r2SCAN predicts that Mg2Ga5Al2 (P-1) has a Fermi-level density of states of 0.34 per eV per atom.
r²SCAN+U+rVV10 gives Li2MnSnCl8 (P2/m) a Mn spin moment magnitude (with SOC) of 4.42 Bohr magnetons.